| crystal | space group | method | result |
|---|---|---|---|
| SnMnZnO₄ | P4₁22 | r²SCAN | unit cell volume (Z = 4) 335.2 Å³; volume per atom 11.97 Å³ |
| IrRh₁₄Mg | P4/mmm | r²SCAN | unit-cell volume 221.4 Å³; number of formula units Z 1; volume per atom 13.84 Å³ |
| Sr2FeUO6 | P21/c | r²SCAN+U | cell volume 280.8 Å³; number of atoms in the cell 20; volume per atom 14.04 Å³ |
| ReNBr₂ | Imm2 | vdW-DF-cx | conventional cell volume (8 atoms) 172.7 Å³; volume per atom 21.59 Å³ |